formula; symmetry; method; remark; result
AlRu2Nb2; C2/m; DFT (PBEsol); -; "unit cell volume 160.2 Å³; number of atoms in the cell 10; volume per atom 16.02 Å³"
Co2Pt2Cu; Imm2; EAM (force field); -; unit cell volume (10 atoms) 126.1 Å³
ScHfCo2; P4/mmm; DFT (PBEsol); -; "unit cell volume (4 atoms) 60.05 Å³; volume per atom 15.01 Å³"
ScNaSiO4; Pnma; hybrid DFT (HSE06); -; unit cell volume (Z = 4) 327.3 Å³
NiAl; P213; EAM (force field); -; "cell volume V 114.0 Å³; number of formula units Z 4"
Pd2KH2; C2/m; DFT (r2SCAN); -; "unit cell volume (Z = 2) 161.2 Å³; volume per atom 16.12 Å³"
TiTa2Ge2Si4; C222; optB88-vdW; -; cell volume (18 atoms) 277.0 Å³
epsilon-Ag3Sn; Pmmn; CHGNet 0.3.0 (machine-learned potential); -; "volume of the conventional unit cell 156.0 Å³; number of atoms in the cell 8"
Li2TeO4; P4122; DFT (r2SCAN); -; cell volume (28 atoms) 302.7 Å³
Ga2InSc2Y2N7; Imm2; PET-OMAD-S (machine-learned potential); -; "conventional cell volume 331.1 Å³; number of atoms in the cell 28; volume per atom 11.82 Å³"
Ni6Cu5Al; Immm; EAM (force field); -; "cell volume V (Z = 2) 278.4 Å³; volume per atom 11.60 Å³"
double perovskite ReBa2LiO6; -; vdW-DF3-opt2; -; "unit cell volume 535.2 Å³; number of formula units Z 4"
TaSiSe; P4/nmm; r2SCAN+rVV10; -; conventional cell volume (Z = 2) 110.6 Å³
Ag3AuNi2; P4/mmm; EAM (force field); -; unit cell volume (Z = 1) 91.76 Å³
AlIn2P3; P3m1; DFT (r2SCAN); -; "conventional cell volume 143.4 Å³; number of formula units Z 1"
MgHf3N; Pm-3m; N12; -; "volume of the unit cell 85.54 Å³; number of atoms in the cell 5"
NiCo2Fe; P3m1; MEAM (force field); -; "cell volume V 44.90 Å³; number of atoms in the cell 4"
Fe8SbAs2P; Imm2; SCAN+rVV10; doubtful; "unit cell volume 336.0 Å³; number of formula units Z 2"
NiPt4Co5; P3m1; MACE-MPA-0 (machine-learned potential); -; "volume of the unit cell 133.0 Å³; number of atoms in the cell 10"
PdMo5; P4/mmm; EAM (force field); -; "unit cell volume 94.55 Å³; number of formula units Z 1; volume per atom 15.76 Å³"
MnBeTe2; Cm; DFT (PBEsol); not the ground state; "unit cell volume 620.8 Å³; number of atoms in the cell 24"
AlAsS4; I-4; HISS+SOC; -; "unit cell volume (Z = 2) 289.0 Å³; volume per atom 24.08 Å³"
Cu6Pt; R-3m; MEAM (force field); -; "cell volume (hexagonal axes) 253.2 Å³; number of atoms in the cell 21; volume per atom 12.06 Å³"
SnSrO2; P4mm; r2SCAN+rVV10; -; unit cell volume (4 atoms) 67.87 Å³
Co3FeCa2Si2P2; C2; hybrid DFT (HSE06); -; unit cell volume (20 atoms) 281.4 Å³
AlZr2Sb; Pmn21; DFT (PBEsol); -; "conventional cell volume 165.3 Å³; number of atoms in the cell 8"
Al3Zr2Hf2; P6/mmm; DFT (r2SCAN); -; conventional cell volume (7 atoms) 136.0 Å³
Ba2CaUO6; P21/c; DFT (PBEsol); -; "unit cell volume 320.7 Å³; number of atoms in the cell 20"
Pt2CaSi2; I4/mmm; DFT (PBEsol); -; "unit cell volume (10 atoms) 171.5 Å³; volume per atom 17.15 Å³"
Pd2TiHf3; P4mm; HSE12s; -; "unit cell volume 112.0 Å³; number of formula units Z 1"
VRu16Ca7O48; P-31m; DFT (r2SCAN); -; "unit cell volume 884.9 Å³; number of formula units Z 1"
NiCoHfSi2; I-4m2; PET-OMat-S (machine-learned potential); -; "unit cell volume 134.4 Å³; number of formula units Z 2; volume per atom 13.44 Å³"